Task: estimate the r2SCAN+rVV10 result for lanthanum palladium selenide (La<sub>5</sub>PdSe<sub>8</sub>) in I-4.
Answer: calculated least direct gap 0.73 eV

Q: What does r²SCAN give for SrEr2O4 in Pnma (at 600 K)?
A: The median free path (heat carriers) is 13 nm, the median speed (heat carriers) is 2.6 km/s and the median lifetime (heat carriers) is 4.4 ps.

Task: estimate the r2SCAN+rVV10 result for ruthenium vanadium telluride (RuV<sub>2</sub>Te<sub>6</sub>) in C2/c.
Answer: electrons per atom (filled shells, Ru 4d) 7.5, band centre from the Fermi level (filled shells, Ru 4d) -2.47 eV, electrons per atom (filled shells, V 3d) 3.9, band centre from the Fermi level (filled shells, V 3d) -1.63 eV, electrons per atom (filled shells, Te 5s) 1.8 and band centre from the Fermi level (filled shells, Te 5s) -11.46 eV

Task: estimate the r2SCAN+rVV10 result for C<sub>16</sub>H<sub>8</sub>O<sub>8</sub>Th in C2/c.
Answer: volume 13.1 Å³ per atom

Q: What does r²SCAN give for the Ni-Cu-Ga compound Ni<sub>6</sub>CuGa<sub>5</sub> in Cmmm?
A: The reflectance (450 nm) is 40 %, the reflectance (550 nm) is 44 %, the reflectance (633 nm) is 50 % and the reflectance (650 nm) is 50 %.

Task: estimate the r²SCAN result for CoNi14Al in Amm2.
Answer: states at the Fermi level 1.09 per eV per atom

Q: What does r²SCAN give for Y<sub>4</sub>CN in Imma?
A: The electrons outside the atoms per formula unit is 1.22.

Task: estimate the r2SCAN+U result for MnCdTl₂F₆ in Fm3̄m, #225.
Answer: energy above hull 0.0 meV/atom, density 7.09 g/cm³ and formation energy with spin-orbit coupling -2.385 eV/atom

Task: estimate the PBEsol result for Bi<sub>3</sub>O<sub>4</sub>I in P4/mmm (remark: without LO-TO splitting).
Answer: highest zone-center phonon 479 cm⁻¹

Task: estimate the HSE06 result for Cr5Cu in Cmmm.
Answer: lowest optical phonon at the zone centre (negative if imaginary) 134.8 cm⁻¹

Q: What does r²SCAN give for the Ni-Ir compound Ni<sub>5</sub>Ir<sub>3</sub> in Cmmm?
A: The bulk modulus is 260 GPa.

Task: estimate the r²SCAN result for NaTiSbO<sub>5</sub> in C2/c.
Answer: mean Bader basin volume (Na) 8.9 Å³, mean Bader basin volume (Ti) 8.3 Å³, mean Bader basin volume (Sb) 8.7 Å³ and mean Bader basin volume (O) 15.8 Å³

Q: What does mBEEF give for the Zr-Rh-Cu-Ag compound Zr<sub>8</sub>Rh<sub>2</sub>CuAg in Pmmm (SL with (m, n) = (1, 1))?
A: The density of states within about 0.4 eV of the Fermi level is 0.631 states/eV per atom.

Q: What does r2SCAN+rVV10 shifted to the HSE06 gap give for C24H18N6 in P-1?
A: The refractive index at long wavelengths is 2.72, the electronic permittivity is 7.42, the birefringence at long wavelengths is 1.455, the birefringence at 589 nm is 3.217 and the onset of direct absorption at 1 per μm is 0.53 eV.

Q: What does r²SCAN give for the (110) surface of barium niobium oxide (Ba<sub>4</sub>Nb<sub>14</sub>O<sub>23</sub>) in Cmmm (top layer O, then O, Ba and NbO)?
A: The work function is 3.35 eV.

Task: estimate the r2SCAN+rVV10 with HSE06 band edges result for Sn on As's site in chalcopyrite MgSnAs2 in I-42d.
Answer: zero phonon line (hole capture at charge -1) 0.86 eV, relaxation energy (hole capture at charge -1) 0.17 eV, mean phonon energy (hole capture at charge -1) 25 meV, lower bound on the Huang Rhys factor (hole capture at charge -1) 6.8, classical barrier to nonradiative capture (hole capture at charge -1) 0.70 eV and emission peak if radiative (hole capture at charge -1) 0.69 eV

Task: estimate the r²SCAN result for the Sc-Ni compound ScNi<sub>3</sub> in P6<sub>3</sub>/mmc.
Answer: volume 12.6 Å³ per atom

Task: estimate the r2SCAN+U result for LaNiPuO6 in P-31c.
Answer: sizes of spin moments (with spin-orbit coupling, Ni) 1.67 μB and sizes of spin moments (with spin-orbit coupling, Pu) 1.07 μB

Task: estimate the r2SCAN+rVV10 result for francium gold thorium telluride (FrAuThTe<sub>3</sub>) in Cmcm.
Answer: energy above hull 0.0 meV/atom, density 7.72 g/cm³ and formation energy with spin-orbit coupling -1.158 eV/atom

Task: estimate the r2SCAN+rVV10 result for Na2HgSnTe4 in C2.
Answer: band centre from the valence band top (filled shells, Te 5s) -10.51 eV, electrons per atom (filled shells, Te 5p) 4.7 and band centre from the valence band top (filled shells, Te 5p) -1.62 eV

Task: estimate the HSE06 result for an Al substitutional on Si in Cu<sub>2</sub>CdSiTe<sub>2</sub>S<sub>2</sub> in Fmm2.
Answer: transition level above valence band (0/-1) 0.05 eV and transition level below conduction band (0/-1) 1.12 eV

Q: What does rVV10 give for a sheet of Mg<sub>2</sub>BrI<sub>3</sub> in Pm (number of layers: 3)?
A: The cleavage energy is 0.26 J/m².

Q: What does PBEsol give for lanthanum cobalt carbide (LaCoC) in P2<sub>1</sub>/c?
A: The lowest optical phonon at the zone centre (negative if imaginary) is 73.27 cm⁻¹.

Q: What does r²SCAN give for cobalt tin boride (Co<sub>21</sub>Sn<sub>2</sub>B<sub>6</sub>) in Fm-3m?
A: The largest atomic moment is 2.13 μB, the magnetisation is 1.08 T, the size of the spin polarisation at Fermi level is 51 % and the lead of parallel spins over the best other order is 25 meV per magnetic atom.
Experiment gives Co21Sn2B6 (Fm-3m) a saturation moment per atom of 0.514 μB (tau (Cr23C6 type), per Co atom, extrapolated to 0 K and infinite field).

Q: What does r2SCAN with HSE06 band edges give for a missing P atom in calcium indium phosphide (CaIn<sub>2</sub>P<sub>2</sub>) in P6<sub>3</sub>/mmc?
A: The transition level above valence band (-2/-3) is 1.05 eV and the transition level below conduction band (-2/-3) is 0.07 eV.

Task: estimate the PBEsol result for La3YBi2Sb2 in Cmmm.
Answer: calculated band gap 0.00 eV

Q: What does SevenNet-0 (machine-learned potential) give for the Cr-Mo-Co compound Cr<sub>2</sub>MoCo<sub>5</sub> in Cmmm?
A: The shear modulus (Hill average) is 50.74 GPa, the Young's modulus (Hill average) is 140.0 GPa, the Poisson's ratio (Hill average) is 0.379, the longitudinal speed of sound in a polycrystal is 5.404 km/s, the transverse speed of sound in a polycrystal is 2.383 km/s and the elastic Debye temperature is 354.9 K.

Task: estimate the the study of doping limits (r2SCAN, against HSE06's band edges) result for scheelite ThGeO<sub>4</sub>.
Answer: n-type doping limit below the conduction-band bottom 1.36 eV and p-type doping limit above the valence-band top 1.43 eV

Task: estimate the r2SCAN + spin-orbit coupling result for Ti<sub>2</sub>FeRh<sub>2</sub>CuAl<sub>2</sub> in P-4m2.
Answer: magnetic anisotropy constant 0.13 MJ/m³ and magnetic anisotropy energy 0.090 meV per magnetic atom

Q: What does HSE06 give for the Mn-Cu-In compound MnCu<sub>4</sub>In in F-43m?
A: The lowest optical phonon at the zone centre (negative if imaginary) is 81.11 cm⁻¹.

Task: estimate the r2SCAN+rVV10 with HSE06 band edges result for the Sr<sub>3</sub>P<sub>2</sub>O<sub>8</sub>(0001)/Ba<sub>3</sub>P<sub>2</sub>O<sub>8</sub>(0001) interface.
Answer: valence offset (film less substrate) -0.00121 eV and conduction offset (film less substrate) 0.475 eV

Task: estimate the r²SCAN result for shandite-type Ni<sub>3</sub>Pb<sub>2</sub>Se<sub>2</sub>.
Answer: reflectance (450 nm) 50 %, reflectance (550 nm) 50 %, reflectance (633 nm) 48 % and reflectance (650 nm) 48 %